First-principles data

With DFT-r2SCAN, we obtain for CaCuAu4Zn2 in R-3m an abs(CQ) for Zn of 11.9 MHz and a highest-frequency Zn NQR line of 3.57 MHz.
With DFT-r2SCAN, we obtain for LaPtBN in P4/nmm a Vzz at the La nucleus of -8.62 ×10²¹ V/m², a ηQ(La) of 0.00, an abs(CQ) for La of 42.9 MHz, a highest-frequency La NQR line of 9.20 MHz, a Vzz at the B nucleus of -1.69 ×10²¹ V/m² and a ηQ(B) of 0.00.
Calculations on NaVSi2O6 pyroxene (evaluated at temperature T = 300 K) with r2SCAN+U yield a lattice contribution to the thermal conductivity parallel to a of 7.3 W/m-K, a b-axis lattice thermal conductivity of 7.2 W/m-K and a lattice part of the thermal conductivity along c of 12 W/m-K.
With HSE06+SOC, we obtain for free holes in GaF3 in Cmcm (remark: The holes are so heavy that they may hop rather than move in bands, which the calculation assumes) a Seebeck coefficient at 900 K and a carrier concentration of 1e+18 cm⁻³ of 900 μV/K, a Seebeck coefficient at 900 K and a carrier concentration of 1e+19 cm⁻³ of 702 μV/K, a Seebeck coefficient at 900 K and a carrier concentration of 1e+20 cm⁻³ of 504 μV/K and a Seebeck coefficient at 900 K and a carrier concentration of 1e+21 cm⁻³ of 308 μV/K.
With DFT-r2SCAN, we obtain for Sc4RhPd3 in P4/mmm a V/N of 18 Å³ per atom.
With DFT-r2SCAN, we obtain for SrMgCoH6 in P4/nmm a mass per unit volume of 3.60 g cm⁻³, a signed distance to the hull of all other phases (positive above) of 71 meV per atom, a cohesive energy of 2.83 eV per atom and an electronic density of states at the Fermi level N(EF) of 0.14 per eV per atom.
With r2SCAN+rVV10, we obtain for C12H17N3O2 in P-1 a splitting of the top two valence bands of 0.00 eV.
Calculations on Ti3B4 in Immm with DFT-r2SCAN yield an absorption cross section per unit volume of a small sphere in water from 400 to 700 nm of 12 μm²/μm³ and an absorption cross section per unit volume of a small sphere in water from 700 to 1350 nm of 6.3 μm²/μm³.